Simulation summary

* CrFe11Si4 (space group R-3m, #166): DFT-r2SCAN distance to the convex hull 44 meV per atom, E_coh 4.76 eV atom⁻¹, DOS at EF 0.61 per eV per atom, Sommerfeld constant without mass enhancement 23.0 mJ/(mol K²), mass density 7.28 g/cm3
* Zr2TeS3 (space group C2/m, #12): r2SCAN+rVV10 vibrational entropy at 50 K 21.0 J/(mol K), vibrational entropy at 100 K 61.8 J/(mol K), vibrational entropy at 200 K 136.2 J/(mol K), vibrational entropy at 298 K 189.0 J/(mol K), vibrational entropy at 600 K 288.6 J/(mol K), vibrational entropy at 1000 K 364.2 J/(mol K)
* Nb4Mo3Ir (space group Pmmm): PBEsol+DMFT γel 13.280 mJ/(mol K²)
* Co2NiIn3 (space group P4/mmm, #123): PBEsol+DMFT γel 25.296 mJ/(mol K²)
* Y2CuZn7 (space group P-4m2, #115): DFT-r2SCAN distance to the convex hull 42 meV per atom, E_coh 2.57 eV atom⁻¹, DOS at EF 0.50 per eV per atom, Sommerfeld constant without mass enhancement 11.8 mJ/(mol K²), mass density 6.66 g/cm3
* Zn2GaAl5 (space group Cmcm, #63): DFT-r2SCAN distance to the convex hull 87 meV per atom, E_coh 2.88 eV atom⁻¹, DOS at EF 0.33 per eV per atom, Sommerfeld constant without mass enhancement 6.16 mJ/(mol K²), mass density 4.09 g/cm3
* Th3P4-type La3Se4: r2SCAN, harmonic ratio of the frequencies just above and just below the lowest phonon gap in r2SCAN (1 for a gapless spectrum) 1.08, r2SCAN ZPE 20.4 meV per atom, S_vib(298 K, r2SCAN) 300.3 J/(mol K)
* Ca6Au5Zn (space group Immm, #71): DFT-r2SCAN distance to the convex hull 50 meV per atom, E_coh 3.30 eV atom⁻¹, DOS at EF 0.69 per eV per atom, Sommerfeld constant without mass enhancement 19.4 mJ/(mol K²), mass density 7.59 g/cm3, formation energy with SOC -0.723 eV atom⁻¹
* Lu2PdAg (space group P4/mmm): PBEsol+DMFT γel 5.484 mJ/(mol K²)
* NiPdO3 (space group Imm2, #44): r2SCAN+U distance to the convex hull 123 meV per atom, DOS at EF 0.05 per eV per atom, Sommerfeld constant without mass enhancement 0.60 mJ/(mol K²), mass density 6.45 g/cm3
* w-boron monoarsenide (BAs): DFT-r2SCAN CV at 50 K 3.2 J/(mol K), CV at 100 K 12.4 J/(mol K), CV at 200 K 25.4 J/(mol K), CV at 298 K 34.0 J/(mol K), CV at 600 K 44.6 J/(mol K), CV at 1000 K 47.8 J/(mol K) [experiment: BAs (F-43m): heat capacity = 34.99 J/(mol K) (298 K)]
* Ca2N2F (space group C2/c, #15): DFT-r2SCAN vibrational entropy at 50 K 5.0 J/(mol K), vibrational entropy at 100 K 23.5 J/(mol K), vibrational entropy at 200 K 68.0 J/(mol K), vibrational entropy at 298 K 105.0 J/(mol K), vibrational entropy at 600 K 181.5 J/(mol K), vibrational entropy at 1000 K 242.0 J/(mol K)
* TiRhAs (space group F-43m, #216): PET-OMAD-S (machine-learned potential) min. optical phonon freq. at Γ (imag. as negative) 213.0 cm-1, mean linear expansion coefficient α at room temperature 7.385 10⁻⁶/K, Grüneisen parameter at room temperature 1.604, constant-pressure heat capacity at room temperature 69.78 J/(mol K), entropy (298.15 K) 86.76 J/(mol K)
* NaGaTe2 (space group I4/mcm, #140): r2SCAN+rVV10, harmonic upper limit of the r2SCAN phonon spectrum 240 cm-1, S_vib(298 K, r2SCAN) 176.4 J/(mol K), largest imaginary phonon frequency (r2SCAN, given as negative, 0 if none) 0 cm-1, one-dimensional root-mean-square displacement of tellurium at 0 K from r2SCAN 0.0429 Å, average vibrational frequency of Te (r2SCAN) 96 cm-1, r²SCAN average force constant of tellurium 89 N/m
* Sr3IrC4 (space group C2/m, #12): DFT-r2SCAN distance to the convex hull 0.0 meV per atom, E_coh 5.61 eV atom⁻¹, DOS at EF 0.29 per eV per atom, Sommerfeld constant without mass enhancement 5.44 mJ/(mol K²), mass density 5.53 g/cm3, formation energy with SOC -0.231 eV atom⁻¹
* Ru3AlSi2 (space group P4/mmm): DFT-r2SCAN distance to the convex hull 2 meV per atom, E_coh 6.04 eV atom⁻¹, DOS at EF 0.23 per eV per atom, Sommerfeld constant without mass enhancement 3.18 mJ/(mol K²), mass density 8.49 g/cm3
* Ag2Zn3Al (space group C2/c, #15): DFT-r2SCAN distance to the convex hull 47 meV per atom, E_coh 2.29 eV atom⁻¹, DOS at EF 0.25 per eV per atom, Sommerfeld constant without mass enhancement 3.54 mJ/(mol K²), mass density 7.87 g/cm3
* TbRh2Si2 (space group I4/mmm, #139): DFT-r2SCAN distance to the convex hull 0.0 meV per atom, DOS at EF 0.43 per eV per atom, Sommerfeld constant without mass enhancement 5.10 mJ/(mol K²), mass density 8.59 g/cm3
* ZrPtGe (space group F-43m, #216): r2SCAN, harmonic ratio of the frequencies just above and just below the lowest phonon gap in r2SCAN (1 for a gapless spectrum) 1.11, r2SCAN ZPE 30.4 meV per atom, S_vib(298 K, r2SCAN) 99.9 J/(mol K)
* Zr2Co2Al (space group P4/mbm, #127): PBEsol+DMFT γel 15.320 mJ/(mol K²)
* Cu6CoO8Cl (space group Fm-3m, #225), element: Co: r2SCAN+U, harmonic, at constant volume r2SCAN+U harmonic constant-volume heat capacity at 298 K 314 J/(mol K)
* ScPd2Ag (space group P4/mmm, #123): DFT-r2SCAN distance to the convex hull 11 meV per atom, E_coh 4.46 eV atom⁻¹, DOS at EF 0.21 per eV per atom, Sommerfeld constant without mass enhancement 1.96 mJ/(mol K²), mass density 9.35 g/cm3
* Ru2Al (space group Cmcm): DFT-r2SCAN distance to the convex hull 83 meV per atom, E_coh 5.79 eV atom⁻¹, DOS at EF 0.73 per eV per atom, Sommerfeld constant without mass enhancement 5.13 mJ/(mol K²), mass density 9.47 g/cm3
* PdAu6 (space group R-3m, #166): DFT-r2SCAN distance to the convex hull 25 meV per atom, E_coh 3.55 eV atom⁻¹, DOS at EF 0.28 per eV per atom, Sommerfeld constant without mass enhancement 4.69 mJ/(mol K²), mass density 17.74 g/cm3, formation energy with SOC -0.032 eV atom⁻¹